First-principles data

According to DFT-r2SCAN, hexagonal yttrium disilicide has an elastic compliance sum S11 + S12 at 0 K of 5.24 1/TPa, a 0 K compliance matrix element S13 of -1.88 1/TPa and a 0 K compliance matrix element S33 of 8.52 1/TPa. According to DFT-r2SCAN, Zr5Ge3 (space group P6_3/mcm) has an elastic compliance sum S11 + S12 at 0 K of 3.14 1/TPa, a 0 K compliance matrix element S13 of -0.72 1/TPa and a 0 K compliance matrix element S33 of 4.50 1/TPa. According to DFT-r2SCAN, BiYO3 (space group R3c) has an elastic compliance sum S11 + S12 at 0 K of 6.10 1/TPa, a 0 K compliance matrix element S13 of -1.39 1/TPa and a 0 K compliance matrix element S33 of 14.6 1/TPa. At the DFT-r2SCAN level, bismuth indate (space group Pna2_1) shows a 0 K compliance matrix element S11 of 8.90 1/TPa, a 0 K compliance matrix element S22 of 7.55 1/TPa, a 0 K compliance matrix element S33 of 14.8 1/TPa, a 0 K compliance matrix element S12 of -2.65 1/TPa, a 0 K compliance matrix element S13 of -5.61 1/TPa and a 0 K compliance matrix element S23 of -2.23 1/TPa. According to DFT-r2SCAN, Cr2N (space group P-31m) has an elastic compliance sum S11 + S12 at 0 K of 3.21 1/TPa, a 0 K compliance matrix element S13 of -1.08 1/TPa and a 0 K compliance matrix element S33 of 3.86 1/TPa. According to DFT-r2SCAN, AgGaSeS (space group I212121) has a 0 K compliance matrix element S11 of 29.8 1/TPa, a 0 K compliance matrix element S22 of 25.4 1/TPa, a 0 K compliance matrix element S33 of 34.0 1/TPa, a 0 K compliance matrix element S12 of -9.20 1/TPa, a 0 K compliance matrix element S13 of -13.9 1/TPa and a 0 K compliance matrix element S23 of -13.1 1/TPa. According to DFT-r2SCAN, Be2TeSe (space group I-42d) has an elastic compliance sum S11 + S12 at 0 K of 8.10 1/TPa, a 0 K compliance matrix element S13 of -3.08 1/TPa and a 0 K compliance matrix element S33 of 11.2 1/TPa. According to DFT-r2SCAN, scheelite zirconium germanate has an elastic compliance sum S11 + S12 at 0 K of 2.13 1/TPa, a 0 K compliance matrix element S13 of -0.94 1/TPa and a 0 K compliance matrix element S33 of 4.06 1/TPa.